K6WP4 (potassium tungsten phosphide) (P6_3mc, #186); r2SCAN+rVV10; theoretical minimum direct band gap with spin-orbit coupling: 1.24 eV
AuIn2S3Cl (R-3m, #166); r²SCAN; theoretical minimum direct band gap with spin-orbit coupling: 0.49 eV
Ca2SeI2 (R-3m, #166); r2SCAN+rVV10; theoretical minimum direct band gap with spin-orbit coupling: 3.65 eV